DFT results

r²SCAN run on AuPtSb (C2/m) finished: E_above_hull = 112 meV/atom, crystal binding energy relative to isolated atoms = 4.06 eV/atom, DOS at EF = 0.31 per eV per atom, γ_band = 2.19 mJ/(mol K²), density ρ = 14.14 g/cc, formation energy E_f calculated with spin–orbit coupling (SOC) = -0.154 eV/atom